Simulation summary

Sr2SnSe3 (strontium tin selenide) (Immm, orthorhombic) by HSE06 + SOC -> 900 K thermoelectric power (TEP) without doping -339 μV/K
ScAl3C3 (scandium aluminum carbide) (P63/mmc, hexagonal), holes in the valence band by HSE06 + SOC -> Seebeck coefficient S at T = 300 K and doping concentration 1e+18 cm⁻³ 411 μV/K, Seebeck coefficient S at T = 300 K and doping concentration 1e+19 cm⁻³ 220 μV/K, Seebeck coefficient S at T = 300 K and doping concentration 1e+20 cm⁻³ 74 μV/K
intermetallic LaAuSn (F-43m, cubic) by r²SCAN -> E_form -0.95 eV atom⁻¹
F5 Fe1 O2 Zn1 (Imma, orthorhombic) by r2SCAN+U -> E_hull 71 meV atom⁻¹, crystallographic density Dx 3.36 g/cm^3
Pd3InAs3 (palladium indium arsenide) (P1, triclinic) by r2SCAN+rVV10 -> net magnetic moment μ 0.00 μB/atom
B1 F7 S1 (Pnma, orthorhombic) by r2SCAN+rVV10 -> me* 7.50 m_0
Au1 Cl1 Cs4 H2 (P2/m, monoclinic) by r2SCAN+rVV10 -> hole effective mass along b 0.63 m_0, hole effective mass at 14° from the c axis 0.76 m_0, effective hole mass along a direction tilted 14° from the normal to the b–c plane 0.86 m_0
eitelite Na2Mg(CO3)2 by HSEsol -> effective isotropic shear modulus μ 40.8 GPa, polycrystalline elastic modulus E 103 GPa, Poisson's ratio of a randomly oriented polycrystal 0.270, elastic stiffness constant C11 187 GPa, elastic stiffness constant C12 49.3 GPa, elastic stiffness constant C13 31.9 GPa
Hf1 O1 S1 (P213, cubic) by r²SCAN -> maximum longitudinal piezoelectric coefficient e33* 0.72 C/m², longitudinal piezoelectric d constant maximised over direction 5.5 pC/N, highest shear-mode piezoelectric charge coefficient 9.4 pC/N, magnitude of the hydrostatic piezoelectric coefficient dh 0.0 pC/N, highest longitudinal piezoelectric coefficient g 38.4 mV m/N, maximum k_t² 1.6 %
Na3 O3 S1 V1 (R3c, rhombohedral) by r²SCAN -> Frohlich constant for electrons 6.98, valence-band Fröhlich constant 7.50, average LO phonon energy 43 meV
BaPd2Sb2 (barium palladium antimonide) (I4/mmm, tetragonal), +3.6% uniaxial strain along [100] by HSE -> calculated bandgap energy 0.00 eV
La2MnPd4Ge3 (lanthanum manganese palladium germanide) (P-4m2, tetragonal) by r²SCAN -> net magnetic moment μ 0.00 μB/atom
intermetallic Sr2FeIr (R3m, rhombohedral) by r2SCAN+rVV10 -> E_form -0.10 eV atom⁻¹
La2 O9 Si3 (P63/m, hexagonal) by r²SCAN -> electron effective mass in the ab plane 6.8 m_0, electron effective mass along c 2.2 m_0
ordered Mg0.5Hg0.5S (P-4m2, tetragonal) by GGA-PBEsol (remark: doubtful; without LO-TO splitting) -> highest phonon wavenumber at q = 0 (without LO–TO splitting) 350 cm⁻¹
Br7 Cs2 Ge2 Rb1 (C2/m, monoclinic), antisite Cs on the Rb sublattice, in equilibrium with the phases into which the crystal would decompose by r2SCAN+rVV10 with HSE06 band edges (remark: Its formation energy is below zero at every Fermi level, so either the crystal takes up this defect in bulk, or a competing phase that would limit it isn't listed) -> defect formation energy at mid-gap -0.17 eV
LaMg6Ag6 (Immm) by r²SCAN -> La 5d PDOS per atom integrated over occupied states 2.9, barycentre of the filled part of the La 5d band referenced to the Fermi energy -1.49 eV, La 4f PDOS per atom integrated over occupied states 0.1, barycentre of the filled part of the La 4f band referenced to the Fermi energy -1.57 eV, Ag 4d PDOS per atom integrated over occupied states 9.9, barycentre of the filled part of the Ag 4d band referenced to the Fermi energy -5.08 eV
P1 Te2 Zr2 (R-3m, rhombohedral) by r2SCAN+rVV10 -> Re εr at 633 nm wavelength 12, imaginary dielectric function ε2(633 nm) 11
ordered AlGe0.5Si0.5 (Cm, monoclinic) by PET-MAD-S 1.6 (machine-learned potential) -> min. optical phonon freq. at Γ (imag. as negative) 52.28 cm⁻¹
orthorhombic BaGe2, Si-on-Ge substitution, site 8d at 0.19 0.06 0.65, in the growth that favours it most by r2SCAN with HSE06 band edges -> defect formation energy at mid-gap 0.07 eV
cubic TiN(100) on top of orthorhombic SrSnO3(010) by r2SCAN+rVV10 -> shortest interfacial contact distance 2.13 Å, interface dipole -0.204 eV
K4TlBr5 (potassium thallium bromide) (Immm, orthorhombic) by r2SCAN + SOC -> valence-band spin-splitting energy 0.00 meV, valence-band linear Rashba/Dresselhaus spin-splitting coefficient 0.00 eV Å, conduction-band spin splitting 0.00 meV, conduction band spin splitting parameter αc 0.00 eV Å
ordered HfSe1.5S1.5 (Pm, monoclinic) by r2SCAN+rVV10 -> pressure coefficient of the band gap dE_g/dP -131 meV/GPa, calculated dE_g/d ln V 4.53 eV, calculated dE_g^dir/d ln V 1.31 eV, bulk modulus 34.5 GPa
C21H14N2O2 (P-1) by r2SCAN+rVV10 shifted to the HSE06 gap -> static refractive index n(0) 2.11, ion-clamped dielectric constant 4.47, refractive index at a wavelength of 589 nm 2.14, Δn(λ → ∞) 0.781, birefringence value (Δn) at λ = 589 nm 1.065, direct absorption edge (α = 1 μm⁻¹) 1.88 eV